First-principles data

- Ru2NbSn (I4/mmm): r2SCAN meta-GGA unit cell volume (Z = 2) 128.2 Å³, volume per atom 16.03 Å³
- Ta2ZrC (Cmmm, No. 65): SevenNet-l3i5 (machine-learned potential) volume of the conventional unit cell 134.1 Å³, number of formula units Z 2
- Tc2MoB (Cmcm, No. 63): r2SCAN meta-GGA unit cell volume (Z = 4) 197.4 Å³
- Mo4NbTi (P-3m1, No. 164): HISS conventional cell volume (Z = 1) 94.34 Å³
- WInO4 (P21/c): r2SCAN meta-GGA unit cell volume (Z = 2) 144.8 Å³, volume per atom 12.06 Å³
- Ge (Ia-3): MACE-MPA-0 (machine-learned potential) unit cell volume (16 atoms) 347.3 Å³
- fluorite-type tin dioxide: PET-OMat-S (machine-learned potential) unit cell volume (12 atoms) 136.5 Å³
- AuYSrS3 (Cmcm, No. 63): HSE06 hybrid DFT unit cell volume 548.4 Å³, number of atoms in the cell 24
- chalcopyrite copper aluminum disulfide: r2SCAN+rVV10 volume of the conventional unit cell (16 atoms) 291.0 Å³
- AgNa2PS4 (I-4, No. 82): PET-MAD-S 1.6 (machine-learned potential) cell volume V (Z = 2) 353.6 Å³, volume per atom 22.10 Å³
- FeTa5B4 (P-3m1, No. 164): GGA-PBE cell volume V 261.0 Å³, number of formula units Z 2
- Pb6Se2SBr6 (C2/m, No. 12): r2SCAN+rVV10 cell volume (30 atoms) 965.8 Å³
- WAsO4 (I41/a, No. 88): GGA-PBEsol volume of the unit cell (Z = 4) 266.6 Å³
- AsOBr (C2): r2SCAN+rVV10 unit cell volume 282.0 Å³, number of formula units Z 4, volume per atom 23.50 Å³
- MoAgP2S6 (P2/c, No. 13): rev-vdW-DF2 conventional cell volume (Z = 2) 396.4 Å³
- Al3ScC3 (P63/mmc, No. 194): r2SCAN+rVV10 cell volume (Z = 2) 161.5 Å³
- VMnBeO7 (P21, No. 4): GGA-PBE unit cell volume 355.8 Å³, number of atoms in the cell 20
- Ga2AlAu3O6 (C2/m, No. 12): MACE-MPA-0 (machine-learned potential) volume of the conventional unit cell (24 atoms) 294.0 Å³
- BiLa4Sb (Fmm2, No. 42): SevenNet-l3i5 (machine-learned potential) unit cell volume (24 atoms) 809.4 Å³, volume per atom 33.73 Å³
- TiNbCN (P-6m2, No. 187): PET-OMat-S (machine-learned potential) cell volume 88.17 Å³, number of atoms in the cell 8
- layered perovskite potassium tetrafluoronickelate(II): PET-OMat-S (machine-learned potential) volume of the conventional unit cell (14 atoms) 219.0 Å³
- NiV2B2H (P4/mbm, No. 127): r2SCAN meta-GGA unit-cell volume 96.00 Å³, number of formula units Z 2
- ZnCu2SiSeSTe2 (Cm, No. 8): HISS unit cell volume (16 atoms) 367.7 Å³
- Pd2CuAl3 (P-3m1): EAM (force field) unit cell volume (6 atoms) 92.97 Å³
- InAl3P2As2 (Cmm2): r2SCAN meta-GGA cell volume 366.2 Å³, number of atoms in the cell 16
- BaAu3Ga2 (P6/mmm): MACE-MPA-0 (machine-learned potential) cell volume V (Z = 1) 134.6 Å³, volume per atom 22.43 Å³
- Al2NiPt2Ru3 (P4/mmm, No. 123): GGA-PBEsol volume of the conventional unit cell 106.6 Å³, number of atoms in the cell 8
- L21 Fe2MnSi: PET-OMat-S (machine-learned potential) cell volume (16 atoms) 173.7 Å³
- ordered Na0.5Li0.5VSe0.25S1.75 (Cm, No. 8): MACE-MPA-0 (machine-learned potential) unit cell volume (32 atoms) 525.4 Å³
- V8O (P42/mnm, No. 136): r2SCAN+D3(BJ) unit-cell volume (18 atoms) 219.1 Å³
- VMnInH6 (P312, No. 149): r2SCAN meta-GGA (remark: doubtful: the cell isn't fully relaxed) unit cell volume 98.43 Å³, number of formula units Z 1
- La3AlS (Pm-3m): SCAN cell volume V 163.9 Å³, number of atoms in the cell 5